Computed values

Ru$_{2}$CaSe$_{5}$ (space group Pmmn, no. 59)
functional: r2SCAN
total magnetic moment: 0.00 μB per formula unit

RuMgO$_{3}$ (space group C2/c, no. 15)
functional: r2SCAN+rVV10
remark: another spin order may be lower
magnetic moment: 2.0 μB/formula unit

Sc$_{4}$B$_{3}$Bi (space group P3m1, no. 156)
functional: r2SCAN
remark: the magnetic order is undecided
total spin moment: 0.52 μB per formula unit

Co$_{3}$Pd (space group P$\bar{6}$m2, no. 187)
functional: LDA
net magnetic moment per formula unit: 5.28 μB

Ga$_{4}$Au$_{3}$NaS$_{8}$ (space group C2, no. 5)
functional: r2SCANh
total spin moment per formula unit: 0.00 μB

MnFeZn4 (space group P4/mmm)
functional: HSE06
magnetic moment per formula unit: 7.01 μB

VPd2Pt (space group P4/mmm)
functional: PBEsol
remark: other calculations of this phase find no net moment
net magnetic moment: 1.17 μB per formula unit

MgCr4Te8 (space group R-3m)
functional: PBE
remark: another spin order may be lower
total magnetic moment: 10.85 μB/formula unit

Co$_{2}$BeO$_{4}$ (space group P$\bar{3}$m1, no. 164)
functional: r2SCAN
magnetic moment per formula unit: 0.00 μB

KMnFeAs2 (space group Cccm)
functional: r2SCAN
total magnetic moment: 0.00 μB per formula unit

PtAlIrO6 (space group P-31c)
functional: r2SCAN
total magnetic moment: 2.00 μB/formula unit

Zn$_{6}$Ni$_{7}$Ge$_{2}$ (space group Fd$\bar{3}$m, no. 227)
functional: r2SCAN
total magnetic moment: 0.00 μB/formula unit

TcWNa$_{2}$O$_{6}$ (space group P$\bar{1}$, no. 2)
functional: r2SCAN+U
magnetic moment: 0.00 μB per formula unit

CrVBeO$_{4}$ (space group P2$_{1}$/c, no. 14)
functional: r2SCAN
total spin moment per formula unit: 0.00 μB

V$_{2}$Ti$_{3}$N$_{5}$ (space group P6$_{3}$/mmc, no. 194)
functional: PBEsol
magnetic moment: 0.00 μB/formula unit

Li4Ta4O9 (space group P-31m)
functional: r2SCAN
total magnetic moment per formula unit: 0.00 μB

Al$_{4}$AgCo$_{3}$ (space group Im$\bar{3}$m, no. 229)
functional: r2SCAN
remark: another spin order may be lower
total magnetic moment: 2.54 μB per formula unit

Ag5In2Cl12 (space group C2/m)
functional: r2SCAN+rVV10
magnetic moment: 0.00 μB per formula unit

Ni2Ge (space group P63/mmc)
functional: r2SCAN
net magnetic moment per formula unit: 0.00 μB

Be$_{5}$NiLi (space group P$\bar{6}$m2, no. 187)
functional: r2SCAN
total magnetic moment per formula unit: 0.00 μB

ZrK$_{2}$Te$_{3}$ (space group P2$_{1}$/c, no. 14)
functional: r2SCAN
net moment per formula unit: 0.00 μB

Np$_{3}$GaNa$_{4}$S$_{8}$ (space group R$\bar{3}$m, no. 166)
functional: r2SCAN
total spin moment per formula unit: 11.51 μB

vanadium(IV) oxide (space group P6$_{3}$mc, no. 186)
functional: rVV10+SOC
remark: another spin order may be lower
magnetic moment: 1.00 μB/formula unit

Co$_{27}$Mn$_{26}$Lu (space group Pm$\bar{3}$m, no. 221)
functional: PBEsol
total magnetic moment per formula unit: 104.27 μB